Calculated properties

According to r²SCAN, GaF3 (R-3c) (at 600 K) has an a-axis lattice thermal conductivity of 4.8 W/mK, a κph ∥ b of 4.8 W/mK and a κL,c of 7.1 W/mK.

At the r²SCAN level, copper titanium molybdenum selenide (Cu6TiMoSe8) (P-42m) (at 300 kelvin) shows an a-axis lattice thermal conductivity of 5.1 W/mK, a κph ∥ b of 5.1 W/mK and a κL,c of 5.3 W/mK.

According to r²SCAN, magnesium gallium chromium sulfide (Mg2GaCr3S8) (R-3m) (at 300 kelvin) has a lattice thermal conductivity (kL) of 11 W/mK, a lattice contribution to thermal conductivity in the isotopically pure limit of 11 W/mK, a polycrystalline lattice thermal conductivity (100 nm grain size) of 5.0 W/mK, a lattice thermal diffusivity of 5.6 mm²/s, a heat capacity at constant volume (Cv) of 1.92 MJ/(m³ K) and a heat-capacity-weighted anharmonic phonon linewidth as a percentage of frequency of 0.87.

According to r²SCAN, calcium vanadium oxide (Ca2V2O7) (P-1) (at 300 kelvin) has a lattice thermal conductivity (kL) of 2.5 W/mK, a lattice contribution to thermal conductivity in the isotopically pure limit of 2.5 W/mK, a polycrystalline lattice thermal conductivity (100 nm grain size) of 2.1 W/mK, a lattice thermal diffusivity of 1.0 mm²/s, a heat capacity at constant volume (Cv) of 2.34 MJ/(m³ K) and a heat-capacity-weighted anharmonic phonon linewidth as a percentage of frequency of 3.4.

At the r2SCAN+rVV10 level, potassium gadolinium sulfide (KGdS2) (R-3m) (at 300 kelvin) shows an a-axis lattice thermal conductivity of 6.1 W/mK, a κph ∥ b of 6.1 W/mK and a κL,c of 2.8 W/mK.

At the r2SCAN+rVV10 level, CaLaAsTe (R3m) (at 600 kelvin) shows a lattice thermal conductivity (kL) of 2.6 W/mK, a lattice contribution to thermal conductivity in the isotopically pure limit of 2.6 W/mK, a polycrystalline lattice thermal conductivity (100 nm grain size) of 2.1 W/mK, a lattice thermal diffusivity of 2.0 mm²/s, a heat capacity at constant volume (Cv) of 1.33 MJ/(m³ K) and a heat-capacity-weighted anharmonic phonon linewidth as a percentage of frequency of 2.1.